Simulation summary

[HSE06] tetragonal VMnGa in No. 107: volume of the unit cell (Z = 2) = 74.60 Å³, volume per atom = 12.43 Å³
[r²SCAN] rhombohedral CaRuIr2Ga4 in No. 166: volume of the unit cell (hexagonal axes, Z = 3) = 401.5 Å³, volume per atom = 16.73 Å³